According to r2SCAN+rVV10, In₂Sn₂Se₅ (#12) has an energy above the convex hull of 116 meV per atom, a cohesive energy per atom of 3.33 eV per atom, a calculated density of 5.24 g/cc and an E_form (SOC) of -0.466 eV per atom.
According to r2SCAN+rVV10 with HSE06 band edges, F4̄3m GaSb(110)/F4̄3m AlSb(110) has a hole barrier from GaSb into AlSb of 0.52 eV. In experiments on the interface of GaSb with AlSb, the valence band offset is 0.4 eV (in size).
At the r2SCAN+rVV10 with HSE06 band edges level, an interstitial H atom in ordered Sr₀.₅Ca₀.₅P (#189) shows a (+1/−1) defect level above the top of the valence band of 0.18 eV and a (+1/−1) defect level below the bottom of the conduction band of 0.95 eV.
At the hybrid DFT (HSE06) level, TiMnRuSb (#216) shows a computed energy gap of 1.17 eV.
According to r2SCAN+rVV10, Rb₂Se₅ (#19) has a modulus of rigidity of 8 GPa and an elastic modulus of 22 GPa.
According to HSE06 + SOC, the Ge0.5Si0.5/Ge0.9375Si0.0625 heterojunction, strained to Ge0.5Si0.5 (001) has an electron barrier from Ge0.5Si0.5 into Ge0.9375Si0.0625 of 0.233 eV, a hole barrier from Ge0.5Si0.5 into Ge0.9375Si0.0625 of -0.460 eV, a computed band gap of Ge0.5Si0.5 of 0.968 eV and a computed band gap of Ge0.9375Si0.0625 of 0.741 eV.
According to DFT (r2SCAN), BaIn3Al (I4mm) has an avg. Im ε_inter for λ from 800 to 2500 nm of 28.
According to DFT (r2SCAN), TaB2 on Si(110) has an interfacial energy of 0.95 J m-2.
According to rMS-RPBEl, Ti2NbRh3 (P4/mmm) has a DOS within ~0.2 eV of E_F of 0.920 states/eV per atom.
According to r2SCAN+D3(BJ), Zr₂SSeTe₂ (#156) has a volume of 27.5 A^3/atom.
According to DFT (r2SCAN), Hg₄CdF₁₂ (#139) has a (ρλ)_max (worst transport axis) of 47.4 ×10⁻¹⁶ Ω m².
According to hybrid DFT (HSE06), SrGe4O9 (P321) has a computed energy gap of 5.22 eV.
At the DFT (r2SCAN) level, MgAgGa₆ (#65) shows a reflectance at 450 nm of 88 %, a reflectance at 550 nm of 89 %, a reflectance at 633 nm of 90 % and a reflectance at 650 nm of 90 %.
At the r2SCAN+U level, Mg2Mn3O7 (P-1) shows a shortest Mn–O distance of 1.83 Å and a shortest Mg–O distance of 1.93 Å.
According to HSE06 + SOC, Sc₄GeTe₄ (#12) has a 300 K conductivity-to-relaxation-time ratio (undoped) of 27 ×10¹⁸ per Ω m s, a 600 K conductivity-to-relaxation-time ratio (undoped) of 29 ×10¹⁸ per Ω m s and a 900 K conductivity-to-relaxation-time ratio (undoped) of 33 ×10¹⁸ per Ω m s.
At the DFT (r2SCAN) level, Zr3Co2RhGa3 (P-62m) shows a volume of 16.0 A^3/atom.